First-principles data

## VO[BO$_{2}$F(OH)] [No. 2], (011) surface plane
r2SCAN+U+rVV10 results
surface energy: 0.28 J/m2

## LiGaSeS [No. 24]
r²SCAN results
static dielectric constant: 7.7